Calculated properties

- TiPt5Be4 (P4/mmm): r²SCAN Ti 3d orbital occupancy per atom 2.8, EF-referenced center of mass of the occupied Ti 3d partial DOS -2.34 eV, Pt 5d orbital occupancy per atom 8.9, EF-referenced center of mass of the occupied Pt 5d partial DOS -4.59 eV
- triclinic In₂SiS₃ (P1̄, triclinic), conduction-band electrons: r2SCAN with spin–orbit coupling thermoelectric power (TEP) at 300 K with doping of 1e+18 per cubic centimetre -516 uV/K, thermoelectric power (TEP) at 300 K with doping of 1e+19 per cubic centimetre -322 uV/K, thermoelectric power (TEP) at 300 K with doping of 1e+20 per cubic centimetre -155 uV/K, thermoelectric power (TEP) at 300 K with doping of 1e+21 per cubic centimetre -53 uV/K
- V4CrGa (C2/m): r²SCAN mean Bader atomic volume of vanadium 12.6 Å³, mean Bader atomic volume of chromium 14.2 Å³, mean Bader atomic volume of gallium 16.5 Å³
- Ni5AlSi2 (Pbam): r²SCAN spectral reflectance R(λ) at 450 nm 43 %, spectral reflectance R(λ) at 550 nm 56 %, spectral reflectance R(λ) at 633 nm 58 %, spectral reflectance R(λ) at 650 nm 58 %